Q: What does HSE06+D3 give for Ge₂TeI₂ (#166)?
A: The calculated smallest direct gap is 1.52 eV and the density is 5.75 g/cm³.

Q: What does HSE06 hybrid DFT give for CsScSe₂ (#15)?
A: The calculated smallest direct gap is 3.01 eV.

Task: estimate the r2SCAN meta-GGA result for Pb₂CuIn₃S₇ (#1) (without spin polarization).
Answer: calculated smallest direct gap 0.94 eV

Task: estimate the r2SCAN meta-GGA result for Ca2PbI6 (P42/m).
Answer: calculated smallest direct gap 3.60 eV

Q: What does r2SCAN+U give for Cs₂CoFeO₆ (#6)?
A: The calculated smallest direct gap is 0.79 eV.

Task: estimate the r2SCAN meta-GGA result for Ba₂InNbO₆ (#225).
Answer: calculated smallest direct gap 4.09 eV

Q: What does HSE06 hybrid DFT give for Li₃Sc(BO₃)₂ (#1)?
A: The calculated smallest direct gap is 6.80 eV and the density is 2.70 g/cm³.

Q: What does HSE06 hybrid DFT give for ordered IrSeBr₀.₅Cl₀.₅ (#26)?
A: The calculated smallest direct gap is 2.47 eV.

Q: What does HSE06 hybrid DFT give for Tl₂SrXeS₂ (#166)?
A: The calculated smallest direct gap is 2.88 eV.

Q: What does r2SCANh give for Ra₂AcTaO₆ (#148)?
A: The calculated smallest direct gap is 5.08 eV, the density is 9.19 g/cm³ and the energy relative to competing phases is -16 meV atom⁻¹.

Q: What does HSE06 hybrid DFT give for RbLuW₂O₈ (#164)?
A: The calculated smallest direct gap is 6.43 eV and the density is 5.18 g/cm³.

Task: estimate the HSE06 hybrid DFT result for ordered W₀.₅Mo₀.₅Te₁.₅Se₀.₅ (#6).
Answer: calculated smallest direct gap 1.19 eV